ML antimony telluride/zirconium silicon selenide interface
functional: r2SCAN+rVV10
unrelaxed work of separation W_sep: 0.322 J/m2
vertical separation dz at the interface: 3.18 Å
WF of the contact: 4.89 eV
vacuum-level shift ΔE_vac upon sheet adsorption: -0.130 eV

ML bismuth selenide/zirconium(0001) interface
functional: r2SCAN+rVV10
remark: the sheet didn't stay whole
unrelaxed work of separation W_sep: 5.34 J/m2
vertical separation dz at the interface: 1.96 Å
WF of the contact: 4.40 eV
vacuum-level shift ΔE_vac upon sheet adsorption: 0.580 eV

ML tin monosulfide/iridium ditelluride interface
functional: r2SCAN+rVV10
unrelaxed work of separation W_sep: 0.408 J/m2
vertical separation dz at the interface: 3.155 Å
WF of the contact: 5.140 eV

ML MoSi2N4/magnesium(0001) interface
functional: r2SCAN+rVV10
unrelaxed work of separation W_sep: 0.212 J/m2
vertical separation dz at the interface: 3.841 Å
WF of the contact: 3.889 eV
vacuum-level shift ΔE_vac upon sheet adsorption: -0.243 eV

ML molybdenum disulfide/bismuth(0001) interface
functional: r2SCAN+rVV10
unrelaxed work of separation W_sep: 0.300 J/m2
vertical separation dz at the interface: 3.19 Å
WF of the contact: 4.25 eV
vacuum-level shift ΔE_vac upon sheet adsorption: 0.197 eV

monolayer GaTe on ZrSiTe
functional: r2SCAN+rVV10
unrelaxed work of separation W_sep: 0.242 J/m2
vertical separation dz at the interface: 3.73 Å
WF of the contact: 4.884 eV
vacuum-level shift ΔE_vac upon sheet adsorption: -0.064 eV

ML zirconium disulfide/iridium oxide (110) interface
functional: r2SCAN+rVV10
unrelaxed work of separation W_sep: 0.389 J/m2
vertical separation dz at the interface: 2.26 Å
WF of the contact: 6.04 eV
vacuum-level shift ΔE_vac upon sheet adsorption: -0.135 eV

ML MoSSe (S side down)/dicalcium nitride interface
functional: r2SCAN+rVV10
unrelaxed work of separation W_sep: 1.870 J/m2
vertical separation dz at the interface: 2.506 Å
WF of the contact: 3.571 eV
vacuum-level shift ΔE_vac upon sheet adsorption: 0.635 eV

ML hafnium disulfide/zirconium(0001) interface
functional: r2SCAN+rVV10
remark: the sheet didn't stay whole
unrelaxed work of separation W_sep: 2.65 J/m2
vertical separation dz at the interface: 2.01 Å
WF of the contact: 4.38 eV
vacuum-level shift ΔE_vac upon sheet adsorption: 0.611 eV

ML lead iodide/indium(101) interface
functional: r2SCAN+rVV10
unrelaxed work of separation W_sep: 0.247 J/m2
vertical separation dz at the interface: 3.57 Å
WF of the contact: 3.947 eV
vacuum-level shift ΔE_vac upon sheet adsorption: -0.060 eV

ML α-In2Se3 (octahedral indium down)/molybdenum(110) interface
functional: r2SCAN+rVV10
remark: the sheet didn't stay whole
unrelaxed work of separation W_sep: 5.02 J/m2
vertical separation dz at the interface: 1.96 Å
WF of the contact: 4.67 eV
vacuum-level shift ΔE_vac upon sheet adsorption: -0.285 eV

ML molybdenum disulfide/ruthenium dioxide (110) interface
functional: r2SCAN+rVV10
unrelaxed work of separation W_sep: 0.440 J/m2
vertical separation dz at the interface: 2.34 Å
WF of the contact: 5.51 eV
vacuum-level shift ΔE_vac upon sheet adsorption: -0.124 eV

ML germanium monosulfide/cobalt disilicide (111) interface
functional: r2SCAN+rVV10
remark: the sheet didn't stay whole
unrelaxed work of separation W_sep: 1.237 J/m2
vertical separation dz at the interface: 2.227 Å
WF of the contact: 5.259 eV
vacuum-level shift ΔE_vac upon sheet adsorption: -0.860 eV

ML phosphorene/purple plague (111) interface
functional: r2SCAN+rVV10
remark: the sheet didn't stay whole
unrelaxed work of separation W_sep: 0.976 J/m2
vertical separation dz at the interface: 2.42 Å
WF of the contact: 4.42 eV

monolayer WSSe (Se side down) on Bi(0001)
functional: r2SCAN+rVV10
unrelaxed work of separation W_sep: 0.269 J/m2
vertical separation dz at the interface: 3.511 Å
WF of the contact: 3.906 eV
vacuum-level shift ΔE_vac upon sheet adsorption: 0.655 eV

ML WSi2N4/yttrium(0001) interface
functional: r2SCAN+rVV10
remark: the sheet didn't stay whole
unrelaxed work of separation W_sep: 2.17 J/m2
vertical separation dz at the interface: 2.62 Å
WF of the contact: 3.17 eV
vacuum-level shift ΔE_vac upon sheet adsorption: 0.810 eV